Computed values

* Bi14WO24 (space group P1): a calculation of effective masses (r2SCAN on HSE06's structure, without spin-orbit coupling) energy of the lowest opposite-spin conduction state above the conduction band minimum 0.00 eV, vertical energy gap from the conduction band edge to the next band up 0.44 eV, smallest separation ΔE_min to the next band for near-edge hole states 0.02 eV, hole effective mass in the lightest direction 6.83 m_e, maximum eigenvalue of the hole effective-mass tensor 11.82 m_e, absolute VBM offset between spin channels 0.00 eV